Computed values

r²SCAN+rVV10 and r²SCAN predicts that beta-silver monoiodide has an electron Fröhlich coupling constant of 0.714, a polaronic binding energy of a conduction electron of 11 meV, an electron polaron effective mass of 0.22 mₑ, a Fröhlich polaron coupling constant for holes of 1.45, a binding energy of the hole polaron of 22 meV and a polaronic hole mass of 1.2 mₑ.